First-principles data

Crystal, Symmetry, Functional, Density of states at the Fermi level [per eV per atom]
RhPdGa₂, P4/mmm, DFT (r2SCAN), 0.42